DFT results

Task: estimate the r2SCAN result for Cs2B6H6 in Fm-3m.
Answer: mean Bader charge on cesium atoms 0.86 e, mean Bader charge on boron atoms 0.40 e and mean Bader charge on hydrogen atoms -0.69 e

Task: estimate the r2SCAN+rVV10 result for Ag2Br3 in C2/m.
Answer: mean Bader charge on silver atoms 0.60 e and mean Bader charge on bromine atoms -0.40 e

Task: estimate the r2SCAN+U result for FeLi2GeO4 in Pmn2_1, orthorhombic.
Answer: mean Bader charge on lithium atoms 0.89 e, mean Bader charge on iron atoms 1.41 e, mean Bader charge on germanium atoms 2.42 e and mean Bader charge on oxygen atoms -1.40 e

Q: What does r2SCAN+rVV10 give for SnTl2ClF5 in I4mm, tetragonal?
A: The mean Bader charge on thallium atoms is 0.88 e, the mean Bader charge on tin atoms is 2.69 e, the mean Bader charge on chlorine atoms is -0.59 e and the mean Bader charge on fluorine atoms is -0.77 e.

Task: estimate the r2SCAN+rVV10 result for matlockite-type PbIF.
Answer: mean Bader charge on lead atoms 1.36 e, mean Bader charge on iodine atoms -0.56 e and mean Bader charge on fluorine atoms -0.81 e

Task: estimate the r2SCAN result for RhAg2F6 in P2_1/c, monoclinic.
Answer: mean Bader charge on silver atoms 0.95 e, mean Bader charge on rhodium atoms 1.85 e and mean Bader charge on fluorine atoms -0.63 e

Task: estimate the r2SCAN result for Na2YInO4 in P2/m.
Answer: mean Bader charge on sodium atoms 0.87 e, mean Bader charge on yttrium atoms 2.17 e, mean Bader charge on indium atoms 1.85 e and mean Bader charge on oxygen atoms -1.44 e

Task: estimate the r2SCAN result for Zn4LaCa3 in P4/mmm, tetragonal.
Answer: mean Bader charge on calcium atoms 1.29 e, mean Bader charge on lanthanum atoms 1.11 e and mean Bader charge on zinc atoms -1.25 e

Task: estimate the r2SCAN result for CuPt3Ta in C2/c, monoclinic.
Answer: mean Bader charge on tantalum atoms 1.76 e, mean Bader charge on platinum atoms -0.66 e and mean Bader charge on copper atoms 0.23 e

Q: What does r2SCAN+U give for Mn2Sb2O7 in Fd-3m?
A: The mean Bader charge on manganese atoms is 1.56 e, the mean Bader charge on antimony atoms is 3.15 e and the mean Bader charge on oxygen atoms is -1.35 e.

Task: estimate the r2SCAN+rVV10 result for Tl3AsCl6 in P2_1/c, monoclinic.
Answer: mean Bader charge on thallium atoms 0.76 e, mean Bader charge on arsenic atoms 1.36 e and mean Bader charge on chlorine atoms -0.61 e

Q: What does r2SCAN give for Mn3YSi2 in C2/m, monoclinic?
A: The mean Bader charge on yttrium atoms is 1.68 e, the mean Bader charge on manganese atoms is 0.20 e and the mean Bader charge on silicon atoms is -1.14 e.